Compound & Symmetry & Method & Remark & Result \\
\hline
CuGa2I7 & P1 & r²SCAN+rVV10 & - & volume of the unit cell 369.7 Å³; number of atoms in the cell 10; volume per atom 36.97 Å³ \\
MnHf$_{8}$Te$_{6}$ (manganese hafnium telluride) & Pmmn & r²SCAN+rVV10 & - & unit cell volume (30 atoms) 743.1 Å³ \\
ordered SnCd$_{0.5}$Zn$_{0.5}$O$_{2}$ & P4/mmm & SevenNet-0 (machine-learned potential) & - & volume of the conventional unit cell (8 atoms) 114.7 Å³ \\
chromium diarsenide (CrAs$_{2}$) & P$\bar{6}$m2 & MACE-MPA-0 (machine-learned potential) & doubtful: it relaxed to a cell whose proportions differ from the given one's by over 8% & unit-cell volume 49.49 Å³; number of atoms in the cell 3 \\
UNa$_{2}$F$_{6}$ & P$\bar{3}$1m & r²SCAN+U & - & cell volume (Z = 1) 136.4 Å³ \\
Sr$_{3}$Ni$_{2}$Zn$_{2}$P$_{4}$ (strontium nickel zinc phosphide) & P$\bar{3}$m1 & DFT (r2SCAN) & - & unit cell volume 220.7 Å³; number of atoms in the cell 11 \\
Pd5In & P-62m & optB88-vdW & - & cell volume V (6 atoms) 95.98 Å³; volume per atom 16.00 Å³ \\
intermetallic Zr$_{2}$PdCu$_{3}$Al$_{2}$ & P3m1 & hybrid DFT (HSE06) & - & volume of the unit cell 127.1 Å³; number of formula units Z 1; volume per atom 15.89 Å³ \\
CrBS$_{3}$ & R$\bar{3}$ & DFT (PBE) & - & volume of the unit cell (hexagonal axes) 593.4 Å³; number of atoms in the cell 30 \\
double perovskite strontium yttrium tantalate & - & HSE06+D3 & - & unit cell volume 273.6 Å³; number of atoms in the cell 20; volume per atom 13.68 Å³ \\
Ge$_{9}$Si & I$\bar{4}$ & optB86b-vdW & - & unit cell volume 470.1 Å³; number of formula units Z 2; volume per atom 23.51 Å³ \\
intermetallic Pd$_{4}$Al$_{7}$In & P$\bar{4}$3m & PET-OMAD-S (machine-learned potential) & - & unit cell volume 210.4 Å³; number of formula units Z 1 \\
W$_{2}$SbAs$_{3}$O$_{12}$ & Pm & DFT (r2SCAN) & - & unit cell volume (Z = 1) 246.4 Å³ \\
C$_{3}$H$_{2}$F$_{3}$N$_{3}$S & P2$_{1}$/c & r²SCAN+rVV10 & - & volume of the unit cell 575.0 Å³; number of atoms in the cell 48 \\
Mn$_{4}$Fe$_{7}$Ge$_{4}$ (manganese iron germanide) & P$\bar{4}$3m & DFT (PBE) & - & cell volume 180.8 Å³; number of atoms in the cell 15; volume per atom 12.05 Å³ \\
TiTeS$_{2}$ & Pmn2$_{1}$ & DFT (LDA) & - & cell volume 159.8 Å³; number of atoms in the cell 8 \\
indium nitride (InN) & - & DFT (PBE) & - & unit cell volume 63.86 Å³; number of atoms in the cell 4; volume per atom 15.97 Å³ \\
intermetallic Y$_{6}$CdIn$_{5}$ & Cmmm & MACE-MPA-0 (machine-learned potential) & - & volume of the conventional unit cell 644.6 Å³; number of formula units Z 2 \\
Na$_{4}$Zn$_{4}$SiCSe$_{2}$ & I4mm & DFT (PBEsol) & - & unit cell volume (Z = 2) 463.6 Å³ \\
Ga$_{4}$AlP$_{2}$Sb$_{3}$ & Cm & DFT (r2SCAN) & - & unit cell volume 502.9 Å³; number of formula units Z 2 \\
intermetallic Pd$_{2}$Cu$_{2}$In & C2/m & DFT (r2SCAN) & - & cell volume V 146.8 Å³; number of formula units Z 2 \\
Sc4Ir2Cu & R-3m & DFT (r2SCAN) & - & unit cell volume (hexagonal axes) 391.4 Å³; number of formula units Z 3 \\
intermetallic Fe$_{7}$Pt & Im$\bar{3}$m & DFT (LDA) & - & unit cell volume (16 atoms) 181.9 Å³ \\
intermetallic MgLaYAl & P4$_{2}$/mmc & MACE-MPA-0 (machine-learned potential) & - & unit cell volume (Z = 2) 217.0 Å³ \\
MgSc2Se4 & R-3m & DFT (LDA) & - & unit cell volume (hexagonal axes) 545.2 Å³; number of atoms in the cell 21 \\
C$_{6}$H$_{12}$Cl$_{2}$HgN$_{4}$S$_{3}$ & P$\bar{1}$ & r²SCAN+D3(BJ) & - & unit cell volume (Z = 2) 664.2 Å³; volume per atom 11.86 Å³ \\
Sr2NF & Fd-3m & PET-MAD-S 1.6 (machine-learned potential) & - & cell volume (64 atoms) 1213 Å³; volume per atom 18.95 Å³ \\
La2Si3N4O3 & P-421m & DFT (PBE) & - & volume of the unit cell (24 atoms) 316.5 Å³; volume per atom 13.19 Å³ \\
BaCu$_{2}$Te$_{2}$ (barium copper telluride) & Pnma & r²SCAN+rVV10 & - & unit cell volume (Z = 4) 506.6 Å³ \\
Sn$_{4}$Si$_{5}$Ge & Imm2 & GFN1-xTB (tight binding) & - & unit cell volume 522.4 Å³; number of formula units Z 2; volume per atom 26.12 Å³ \\
TiTaNbC$_{3}$ (titanium tantalum niobium carbide) & I4mm & DFT (PBE) & - & unit-cell volume 131.0 Å³; number of atoms in the cell 12; volume per atom 10.92 Å³ \\
copper (Cu) & - & DFT (r2SCAN) & - & volume of the unit cell (4 atoms) 46.02 Å³; volume per atom 11.51 Å³ \\